Compound & Space group & Theory & Result \\
\hline
ScRhNi2 & P4/mmm & r2SCAN & unit cell volume 53.26 Å³; number of formula units Z 1 \\
La10Ag8ZnAu & I4/mmm & PBEsol & unit cell volume (Z = 2) 1049 Å³ \\
CP2OSe2 & P212121 & rev-vdW-DF2 & unit cell volume (Z = 4) 532.2 Å³; volume per atom 22.18 Å³ \\
BaIn4Bi2 & C2/m & N12 & unit cell volume (Z = 2) 418.2 Å³; volume per atom 29.87 Å³ \\
Cd6SnS3Se4 & Cm & PBEsol & unit cell volume 607.9 Å³; number of atoms in the cell 28 \\
Li2CaAs & R3m & r2SCAN & unit cell volume (hexagonal axes, 12 atoms) 254.0 Å³ \\
CuInTe2 & I-42d & r2SCAN & unit cell volume (Z = 4) 485.0 Å³ \\
GaAlAsSb & Pmm2 & MACE-MPA-0 (machine-learned potential) & unit cell volume 106.2 Å³; number of atoms in the cell 4; volume per atom 26.54 Å³ \\
KNpPuCl6 & P-31c & r²SCAN+rVV10 & unit cell volume 581.8 Å³; number of atoms in the cell 18 \\
NaLa4InGe2Te3 & P3m1 & r2SCAN & unit cell volume (11 atoms) 377.0 Å³; volume per atom 34.27 Å³ \\
KBrF6 & R-3m & PBEsol & unit cell volume (hexagonal axes) 376.8 Å³; number of formula units Z 3 \\
Ba4CeTh3As8 & R-3m & r²SCAN+rVV10 & unit cell volume (hexagonal axes) 1508 Å³; number of atoms in the cell 48 \\